Computed values

Formula & Space group & Theory & Result \\
\hline
TaNb2N3 & P-3m1 & GGA-PBEsol & unit cell volume (Z = 1) 63.00 Å³ \\
TiTaCu & P4/nmm & SevenNet-l3i5 (machine-learned potential) & unit cell volume (Z = 2) 95.55 Å³ \\
PdCl2 & Pa-3 & r²SCAN & unit cell volume 233.3 Å³; number of atoms in the cell 12 \\
Mg3Ir4Sn & Pmmm & r²SCAN & unit cell volume (8 atoms) 121.8 Å³ \\